ScAl2N3 (Immm) | LAK | volume of the unit cell: 114.2 Å³ | number of atoms in the cell: 12 | volume per atom: 9.516 Å³
NiRu3P4 (Pm) | DFT-r2SCAN | unit cell volume: 106.3 Å³ | number of atoms in the cell: 8
cubic Laves phase ScAl2 | DFT-r2SCAN | unit-cell volume: 431.3 Å³ | number of atoms in the cell: 24
olivine-type BeAl2O4 | DFT-r2SCAN | cell volume (Z = 4): 227.6 Å³
ilmenite CdSnO3 (R-3) | MACE-MPA-0 (machine-learned potential) | volume of the unit cell (hexagonal axes): 405.8 Å³ | number of atoms in the cell: 30 | volume per atom: 13.53 Å³
TlNbO2Cl2 (Amm2) | r²SCAN+rVV10 | unit-cell volume: 255.8 Å³ | number of formula units Z: 2 | volume per atom: 21.32 Å³
post-perovskite CaIrO3 | DFT-r2SCAN | cell volume (20 atoms): 226.0 Å³
Ni3Te4 (C2/m) | r²SCAN+rVV10 | unit cell volume: 280.7 Å³ | number of atoms in the cell: 14 | volume per atom: 20.05 Å³